| compound | space group | theory | result | experiment |
|---|---|---|---|---|
| orthorhombic Sc2OSe2 | Ibam, No. 72 | r2SCAN | K0 98 GPa | - |
| tetragonal MnFeZnGa | I-4m2, No. 119 | r2SCAN | L* 77; color coordinate a* 0.00; yellowness (b*) 1; chroma in the CIE L*a*b* colour space 1 | - |
| orthorhombic ZrO2(210)/orthorhombic MgGeN2(010) junction | - | r2SCAN+rVV10 | work of separation W_sep 1.85 J/m^2; shortest nearest-neighbour distance across the interface 1.84 Å; interface dipole barrier -0.48 eV | - |
| hexagonal LiMg2OsH7 | P6_3/mmc, No. 194 | HSE06 | calculated band-gap energy 4.58 eV | - |
| orthorhombic V3AsN | Cmcm, No. 63 | HSE06 | calculated band-gap energy 0.00 eV | band gap 0 eV (filled Re3B type, a metal, no gap) |
| VWRh10 | Imm2 | HSE06 | calculated band-gap energy 0.00 eV | - |
| Co6Ge2C | P4/mmm | r2SCAN | partial DOS of Co 3d states at EF per eV and Co atom 0.56; partial DOS of Ge 4s states at EF per eV and Ge atom 0.052; partial DOS of Ge 4p states at EF per eV and Ge atom 0.17; partial DOS of C 2p states at EF per eV and C atom 0.077 | - |
| monoclinic KMg6(P3O10)(P2O7)2 | P2_1/m, No. 11 | HSE06 | calculated Eg^dir 7.41 eV; calculated band gap in the presence of spin-orbit coupling 7.33 eV | - |